Within DFT-HSE06, the In 3d5/2 core level of InGa7O12 (P-1) is found to have a binding energy from the valence band top of 439.14 eV.
The N(1s) photoemission peak of Ca3Fe3N5 (P-1, triclinic) (reference: TiN, in space group 225) was studied in DFT-r2SCAN, where its binding energy from the valence band top equals 395.90 eV, its binding energy shift equals -1.27 eV, its initial state part of the shift equals -1.26 eV and its screening part of the shift equals -0.01 eV.
The Mo(3d) photoemission peak of Zn2Mo3O8 (P63mc, hexagonal) (reference: molybdenum, in space group 229) was studied in DFT-r2SCAN, where its binding energy from the valence band top equals 229.13 eV, its binding energy shift equals 1.23 eV, its initial state part of the shift equals 0.36 eV and its screening part of the shift equals 0.87 eV.
Within DFT-HSE06, the Y 3d5/2 core level of YAl3N4 (Cm) is found to have a binding energy from the valence band top of 152.50 eV.
Within DFT-HSE06, the Al(2p3/2) photoemission peak of wurtzite aluminum nitride is found to have a binding energy from the valence band top of 70.84 eV.
The Si(2p) photoemission peak of silica (Cc, monoclinic) (reference: silicon, in space group 227) was studied in DFT-r2SCAN, where its binding energy from the valence band top equals 100.14 eV, its binding energy shift equals 1.35 eV, its initial state part of the shift equals -1.56 eV and its screening part of the shift equals 2.91 eV.
Within DFT-r2SCAN, the S(2p) photoemission peak of manganese phosphorus trisulfide (C2/m, monoclinic) (reference: 2H-TaS2, in space group 194) is found to have a binding energy from the valence band top of 161.64 eV, a binding energy shift of 0.83 eV, an initial state part of the shift of 0.09 eV and a screening part of the shift of 0.74 eV.